{"compound": "tetragonal SrPdPtSn₂", "space_group": "No. 119", "method": "r2SCAN", "E_hull [meV/atom]": 64, "cohesive energy of the solid [eV per atom]": 4.37, "DOS at EF [per eV per atom]": 0.49, "bare Sommerfeld coefficient [mJ/(mol K²)]": 5.85, "D_calc [g/cm³]": 8.71, "formation energy with SOC [eV per atom]": -0.729}
{"compound": "Ba4IrGa", "space_group": "C2/c", "method": "r2SCAN", "E_hull [meV/atom]": 91, "cohesive energy of the solid [eV per atom]": 3.26, "DOS at EF [per eV per atom]": 0.38, "bare Sommerfeld coefficient [mJ/(mol K²)]": 5.34, "D_calc [g/cm³]": 5.65, "formation energy with SOC [eV per atom]": -0.225}
{"compound": "orthorhombic Ba₄Au₃Ga", "space_group": "No. 25", "method": "r2SCAN", "E_hull [meV/atom]": 39, "cohesive energy of the solid [eV per atom]": 3.33, "DOS at EF [per eV per atom]": 0.60, "bare Sommerfeld coefficient [mJ/(mol K²)]": 11.44, "D_calc [g/cm³]": 7.35, "formation energy with SOC [eV per atom]": -0.674}
{"compound": "orthorhombic LaRhAs₂", "space_group": "No. 63", "method": "r2SCAN", "E_hull [meV/atom]": 67, "cohesive energy of the solid [eV per atom]": 4.91, "DOS at EF [per eV per atom]": 0.33, "bare Sommerfeld coefficient [mJ/(mol K²)]": 3.08, "D_calc [g/cm³]": 7.79}
{"compound": "cubic NbFe₄Pd", "space_group": "No. 216", "method": "r2SCAN", "E_hull [meV/atom]": 52, "cohesive energy of the solid [eV per atom]": 4.93, "DOS at EF [per eV per atom]": 0.41, "bare Sommerfeld coefficient [mJ/(mol K²)]": 5.82, "D_calc [g/cm³]": 8.85}
{"compound": "rhombohedral Sc₃Ni₈Ag", "space_group": "No. 160", "method": "r2SCAN", "E_hull [meV/atom]": 0.0, "cohesive energy of the solid [eV per atom]": 4.74, "DOS at EF [per eV per atom]": 0.73, "bare Sommerfeld coefficient [mJ/(mol K²)]": 20.8, "D_calc [g/cm³]": 7.49}
{"compound": "orthorhombic ThIn", "space_group": "No. 57", "method": "r2SCAN", "E_hull [meV/atom]": 0.0, "cohesive energy of the solid [eV per atom]": 4.59, "DOS at EF [per eV per atom]": 0.82, "bare Sommerfeld coefficient [mJ/(mol K²)]": 3.86, "D_calc [g/cm³]": 9.76, "formation energy with SOC [eV per atom]": -0.429}
{"compound": "Pt13Cu3", "space_group": "Amm2", "method": "r2SCAN", "E_hull [meV/atom]": 34, "cohesive energy of the solid [eV per atom]": 5.42, "DOS at EF [per eV per atom]": 1.25, "bare Sommerfeld coefficient [mJ/(mol K²)]": 47.2, "D_calc [g/cm³]": 19.28, "formation energy with SOC [eV per atom]": -0.071}
{"compound": "orthorhombic YCo₄Si", "space_group": "No. 65", "method": "r2SCAN", "E_hull [meV/atom]": 83, "cohesive energy of the solid [eV per atom]": 4.90, "DOS at EF [per eV per atom]": 0.65, "bare Sommerfeld coefficient [mJ/(mol K²)]": 9.18, "D_calc [g/cm³]": 7.00}
{"compound": "tetragonal W₃P", "space_group": "No. 121", "method": "r2SCAN", "E_hull [meV/atom]": 104, "cohesive energy of the solid [eV per atom]": 6.93, "DOS at EF [per eV per atom]": 0.57, "bare Sommerfeld coefficient [mJ/(mol K²)]": 5.36, "D_calc [g/cm³]": 16.63, "formation energy with SOC [eV per atom]": -0.086}
{"compound": "hexagonal UIr₃B₂", "space_group": "No. 191", "experiment": "UIr3B2 (phase not stated): Sommerfeld coefficient = 64.2 mJ/(mol K²) (low-temperature specific heat)", "method": "r2SCAN", "E_hull [meV/atom]": 0.0, "cohesive energy of the solid [eV per atom]": 7.15, "DOS at EF [per eV per atom]": 0.37, "bare Sommerfeld coefficient [mJ/(mol K²)]": 5.28, "D_calc [g/cm³]": 17.1, "formation energy with SOC [eV per atom]": -0.612}
{"compound": "Ti2Co2Pt", "space_group": "Cmcm", "method": "r2SCAN", "E_hull [meV/atom]": 54, "cohesive energy of the solid [eV per atom]": 5.41, "DOS at EF [per eV per atom]": 0.42, "bare Sommerfeld coefficient [mJ/(mol K²)]": 5.00, "D_calc [g/cm³]": 10.01, "formation energy with SOC [eV per atom]": -0.507}
{"compound": "Rh2ZnGa", "space_group": "Pmma", "method": "r2SCAN", "E_hull [meV/atom]": 16, "cohesive energy of the solid [eV per atom]": 4.46, "DOS at EF [per eV per atom]": 0.28, "bare Sommerfeld coefficient [mJ/(mol K²)]": 2.68, "D_calc [g/cm³]": 10.58}
{"compound": "tetragonal Sc₅ZrNi₄", "space_group": "No. 123", "method": "r2SCAN", "E_hull [meV/atom]": 38, "cohesive energy of the solid [eV per atom]": 4.80, "DOS at EF [per eV per atom]": 0.73, "bare Sommerfeld coefficient [mJ/(mol K²)]": 17.3, "D_calc [g/cm³]": 5.32}
{"compound": "orthorhombic Gd₂CuSi₃", "space_group": "No. 69", "method": "r2SCAN", "E_hull [meV/atom]": 0.0, "cohesive energy of the solid [eV per atom]": 5.09, "DOS at EF [per eV per atom]": 0.25, "bare Sommerfeld coefficient [mJ/(mol K²)]": 3.60, "D_calc [g/cm³]": 6.71}
{"compound": "tetragonal ZrPd₂Bi", "space_group": "No. 123", "method": "r2SCAN", "E_hull [meV/atom]": 104, "cohesive energy of the solid [eV per atom]": 4.61, "DOS at EF [per eV per atom]": 0.34, "bare Sommerfeld coefficient [mJ/(mol K²)]": 3.24, "D_calc [g/cm³]": 10.75, "formation energy with SOC [eV per atom]": -0.537}